formula	space group	method	states at Fermi level with spin-orbit coupling [per eV per atom]
Ag-Au-Sn compound AgAu2Sn6	C2/m, #12	DFT (r2SCAN)	0.30